{"compound": "PbSnP2", "space_group": "P3m1, #156", "method": "DFT (LDA)", "cell volume (4 atoms) [Å³]": 118.0}
{"compound": "Hf2Bi", "space_group": "C2/m, #12", "method": "r2SCAN+rVV10", "unit cell volume [Å³]": 574.8, "number of atoms in the cell": 24}
{"compound": "GaB2As3", "space_group": "P63mc, #186", "method": "DFT-PBEsol", "unit cell volume (12 atoms) [Å³]": 196.3}
{"compound": "LaSiO3F", "space_group": "P-62c, #190", "method": "DFT-HSE06", "conventional cell volume (Z = 6) [Å³]": 473.4}
{"compound": "orthorhombic PbBr2", "method": "r2SCAN+D4", "volume of the conventional unit cell (12 atoms) [Å³]": 369.2}
{"compound": "NbTiO4", "space_group": "Pmn21", "method": "DFT-r2SCAN", "cell volume V [Å³]": 133.6, "number of formula units Z": 2}
{"compound": "AcTaO4", "space_group": "C2/c, #15", "method": "DFT-r2SCAN", "unit cell volume (Z = 4) [Å³]": 362.4}
{"compound": "Zr2Ga", "space_group": "I4/mcm", "method": "PET-OMAD-S (machine-learned potential)", "unit cell volume [Å³]": 236.5, "number of formula units Z": 4}
{"compound": "K2Ba2SCl4", "space_group": "P21/c", "method": "DFT-r2SCAN", "cell volume (Z = 8) [Å³]": 2197}
{"compound": "B2 YIr", "space_group": "Pm-3m", "method": "r2SCAN+D3", "conventional cell volume [Å³]": 39.32, "number of formula units Z": 1, "volume per atom [Å³]": 19.66}
{"compound": "Zn3InPAs2", "space_group": "P-6m2, #187", "method": "PET-OMat-S (machine-learned potential)", "unit-cell volume [Å³]": 150.6, "number of formula units Z": 1, "volume per atom [Å³]": 21.51}
{"compound": "CrFe3Sb4", "space_group": "P-3m1, #164", "method": "MACE-MPA-0 (machine-learned potential)", "unit cell volume [Å³]": 146.6, "number of atoms in the cell": 8, "volume per atom [Å³]": 18.32}
{"compound": "ordered Bi2S2.5Te0.5", "space_group": "C2/m, #12", "method": "DFT-PBEsol", "unit cell volume [Å³]": 600.7, "number of atoms in the cell": 20}
{"compound": "Bi2OS2", "space_group": "P4/nmm, #129", "method": "r2SCAN+rVV10", "volume of the unit cell (10 atoms) [Å³]": 216.8}
{"compound": "GaTiO3", "space_group": "P-31m, #162", "method": "DFT-r2SCAN", "cell volume [Å³]": 133.9, "number of atoms in the cell": 10}
{"compound": "Y2PdGa", "space_group": "Fm-3m", "method": "MACE-MPA-0 (machine-learned potential)", "conventional cell volume [Å³]": 361.8, "number of formula units Z": 4}
{"compound": "Ga4SnO7", "space_group": "Pmn21, #31", "method": "DFT-r2SCAN", "conventional cell volume [Å³]": 349.7, "number of formula units Z": 2}
{"compound": "CrCo7", "space_group": "P-6m2", "method": "DFT (LDA)", "remark": "doubtful", "volume of the conventional unit cell [Å³]": 79.30, "number of formula units Z": 1, "volume per atom [Å³]": 9.913}
{"compound": "Ca6Sn2NCl", "space_group": "Fm-3m, #225", "method": "DFT-r2SCAN", "unit cell volume [Å³]": 1040, "number of atoms in the cell": 40}
{"compound": "AgAl", "space_group": "I41/amd, #141", "method": "EAM (force field)", "cell volume (8 atoms) [Å³]": 134.1}
{"compound": "AgAlO2", "space_group": "I-42d, #122", "method": "MACE-MPA-0 (machine-learned potential)", "unit cell volume [Å³]": 211.1, "number of atoms in the cell": 16}
{"compound": "FeS", "space_group": "I-4m2, #119", "method": "r2SCAN+rVV10", "unit-cell volume (Z = 2) [Å³]": 74.16}
{"compound": "CdZn4Te5", "space_group": "R-3m, #166", "method": "DFT-r2SCAN", "conventional cell volume (hexagonal axes) [Å³]": 731.8, "number of formula units Z": 3, "volume per atom [Å³]": 24.39}
{"compound": "PdS", "space_group": "P42/mmc, #131", "method": "DFT-r2SCAN", "conventional cell volume [Å³]": 75.36, "number of atoms in the cell": 4}